Calculated properties

Compound & Symmetry & Theory & Result \\
\hline
Al2BAs3O12 & C2, No. 5 & r2SCAN & unit cell volume 445.0 Å³; number of formula units Z 2 \\
Rh2WIn & P4/mmm & r2SCAN & conventional cell volume (Z = 1) 62.08 Å³ \\
In3B2As5 & I-4m2, No. 119 & PBEsol & cell volume V 430.5 Å³; number of atoms in the cell 20 \\
Na3In5Si8O24 & C2 & r2SCAN+rVV10 & unit-cell volume 944.8 Å³; number of formula units Z 2; volume per atom 11.81 Å³ \\
white tin (tin) & - & GFN1-xTB (tight binding) & unit cell volume 88.88 Å³; number of atoms in the cell 4 \\
Sr3TeSe2 & Immm, No. 71 & r2SCAN+rVV10 & unit-cell volume (12 atoms) 391.3 Å³ \\
Al4PAsSb2 & I-42m & r2SCAN & conventional cell volume (16 atoms) 405.6 Å³ \\
magnesium oxide (MgO) & P42/mnm, No. 136 & PBE & volume of the conventional unit cell (Z = 4) 102.1 Å³ \\
ScHOSe & P21/m, No. 11 & SevenNet-0 (machine-learned potential) & cell volume 116.8 Å³; number of atoms in the cell 8 \\
Ru3LuB2 & P6/mmm, No. 191 & HSE06 & volume of the conventional unit cell (6 atoms) 76.36 Å³; volume per atom 12.73 Å³ \\
Cd7S4Se3 & Imm2, No. 44 & Stillinger-Weber (force field) & unit cell volume 728.8 Å³; number of atoms in the cell 28 \\
Al3In2P5 & I-4m2, No. 119 & LDA & cell volume V 437.4 Å³; number of formula units Z 2 \\